According to r2SCAN meta-GGA, NaO2Ta in P63/mmc has a heat of formation of -2.4 eV atom⁻¹.
According to r²SCAN+rVV10, filled beta-cristobalite-type CsN2Ta has a heat of formation of -1.2 eV atom⁻¹.